First-principles data

Positive charge carriers (holes) in chalcopyrite MgSnAs2 in I-42d was studied in HSE06 + spin-orbit coupling, where its Seebeck coefficient at 300 K (doping 1e+18 per cm³) equals 436 μV/K, its Seebeck coefficient at 300 K (doping 1e+19 per cm³) equals 257 μV/K, its Seebeck coefficient at 300 K (doping 1e+20 per cm³) equals 122 μV/K and its Seebeck coefficient at 300 K (doping 1e+21 per cm³) equals 44 μV/K.